When Sc<sub>3</sub>TlB [Pm-3m, cubic] is calculated with DFT-r2SCAN, the calculated band gap with spin-orbit coupling is 0.00 eV.
When LiPtF<sub>6</sub> [R-3, rhombohedral] is calculated with DFT-HSE06 (remark: doubtful: it includes the strain energy of another functional's geometry), the energy of formation is -1.53 eV/atom.